Simulation summary

[r2SCAN] CaPdGa (Pnma): mass density = 5.96 g/cm3, energy relative to competing phases = -16 meV atom⁻¹, cohesive energy per atom = 3.78 eV atom⁻¹, DOS at the Fermi level = 0.56 per eV per atom
[r²SCAN+U] KLiMn2Si4O12 (C2): mass density = 3.21 g/cm3, energy relative to competing phases = 12 meV atom⁻¹; vs expt.: KLiMn2Si4O12 (norrishite 1M, C2/m): density = 3.25 g/cm³ (single crystal, measured specific gravity)